Simulation summary

the Ag2BaS2 (0001)/SrTiO3 (110) heterojunction was studied in r²SCAN+rVV10 with HSE06 band edges, where its hole barrier from Ag2BaS2 into SrTiO3 equals 1.71 eV and its electron barrier from SrTiO3 into Ag2BaS2 equals 0.36 eV.
monoclinic SbBrO2F6 [P2/c, no. 13] was studied in r²SCAN+rVV10, where its Br NQCC (absolute value) equals 228 MHz, its highest NQR transition frequency for Br equals 117 MHz, its principal EFG component Vzz at the O site equals -17.7 ×10²¹ V/m², its ηQ(O) equals 0.45, its O NQCC (absolute value) equals 11.0 MHz and its highest NQR transition frequency for O equals 3.17 MHz.
Within r²SCAN, the (111) facet of cubic TlNa7 [Fm-3m, no. 225] is found to have an E_surf of 0.25 J/m^2.
N(O) in monoclinic WV2O8 [Cm, no. 8] (site 2a at 0.9 0 0.11) was studied in HSE06, where its (-/0) acceptor level above the valence band equals 1.77 eV and its (-/0) acceptor level below the conduction band equals 0.90 eV.